Simulation summary

Calculations on BaCsI3 (space group Pnma) with r2SCAN+rVV10 yield a unit cell volume of 952.2 Å³ and a number of formula units Z of 4.